1. ScO2 [P-1], +3% uniaxial strain along [001]: HSE volume 11.0 Å³ per atom
2. InGaS3 [#36], +0.75% equibiaxial strain in (010): r2SCAN+D3(BJ) lowest optical phonon at the zone centre (negative if imaginary) 43.36 cm⁻¹
3. Sr3MnSi2O8 [#164], (11-20) facet, 2 O termination above Sr3MnSi2O4: r2SCAN+U moment within spheres of topmost atoms (Mn) 3.84 μB
4. ZnMnAsO6 [#163], at 300 kelvin: r2SCAN+U frequency below which heat is carried (50%) 80 cm-1, frequency below which heat is carried (90%) 210 cm-1
5. YH2(111) [Fm-3m] contact to Cu2HgSiSe4(110) [Pmn21]: r2SCAN+rVV10 with HSE06 band edges (remark: this method failed a lab check: a barrier's change between two metals on one substrate) electron barrier 0.264 eV, hole barrier 0.776 eV
6. Na3Cd2FeO6 [C2/m]: r2SCAN+U electron density of states mass 3.9 m_e, effective density of conduction states at 300 K 1.9e+20 per cm³, distance to the next conduction band of its spin 0.13 eV, hole mass 5.1 m_e, hole density of states mass 8.5 m_e, effective density of valence states at 300 K 6.2e+20 per cm³
7. Co21B6Sb2 [#225]: r²SCAN field gradient Vzz (B) 0.39 ×10²¹ V/m², field gradient's asymmetry (B) 0.00, quadrupole coupling size (B) 0.385 MHz, highest NQR line (B) 0.193 MHz, field gradient Vzz (Sb) 0.00 ×10²¹ V/m²
8. PaTiO4 [P2/c]: r²SCAN Neel temperature 52 K, mean field temperature 77 K, Curie Weiss temperature 17 K, magnon bandwidth 54 meV, fastest magnon speed 12 km/s, slowest magnon speed 5.4 km/s
9. GdY3V4O16 [#21], at 300 kelvin: r²SCAN lattice thermal conductivity 6.6 W/(m K), isotopically pure lattice thermal conductivity 6.7 W/(m K), lattice thermal conductivity in 100 nm grains 4.8 W/(m K), lattice thermal diffusivity 2.9 mm²/s, isochoric heat capacity 2.29 MJ/(m³ K), heat capacity weighted anharmonic linewidth percent of frequency 2.1
10. Ca4MgSn3 [#140]: r²SCAN resistivity times mean free path along worst axis 33.8 ×10⁻¹⁶ Ω m²
11. TiRhPd [P63/mmc]: r²SCAN field gradient Vzz (Pd) -2.67 ×10²¹ V/m², field gradient's asymmetry (Pd) 0.00, quadrupole coupling size (Pd) 42.7 MHz, highest NQR line (Pd) 12.8 MHz
12. In3C2 [#51]: r²SCAN density 5.93 g/cm³, cohesive energy 4.44 eV/atom, states at Fermi level 0.28 per eV per atom
13. a-Na2Si2O5, Cr replacing Si, mean across sites: HSE (remark: this method missed its lab check; a learned potential made the glass; HSE06 spreads holes too much in silica) vertical level above valence band (charge +1 to 0) 2.76 eV, vertical level below conduction band (charge +1 to 0) 2.45 eV, vertical level above valence band (charge -1 to 0) 1.40 eV, vertical level below conduction band (charge -1 to 0) 3.81 eV, vertical level above valence band (charge -2 to -1) 3.12 eV, vertical level below conduction band (charge -2 to -1) 2.11 eV
14. TaNbCo3Cu [#160], (0001)-plane biaxial strain: +3%, cell clamped out of plane: r2SCAN+SOC density of states within about 0.2 eV of the Fermi level 1.074 states/eV per atom, energy relative to the unstrained cell 37.11 meV/atom, mean in-plane stress, positive in tension 14.56 GPa
15. Cs2MnI2Cl2 [#12]: r2SCAN+U+rVV10 distance to the next valence band of its spin 0.17 eV
16. Te substituting for N at the TiN(111)/GaN(10-10) interface, 3.03×10¹⁴ atoms/cm²: HSE (remark: includes band bending; a lone dopant may differ; an idealized interface; the same calculation in r2SCAN failed its lab check on Si and Ge) shift of the electron barrier (doped less clean) -0.37 eV